First-principles data

At the r²SCAN+rVV10 level, Li_Zn in Y2Co2Zn (#127) (sublattice concentration 1/6) shows a D(E) averaged from about 0.4 eV below to about 0.4 eV above EF of 0.814 states/eV per atom, a spin polarization near the Fermi level of -34.32 %, a total spin magnetic moment of the cell of 12.13 μB and a largest single-site spin moment (m_max) of 1.527 μB.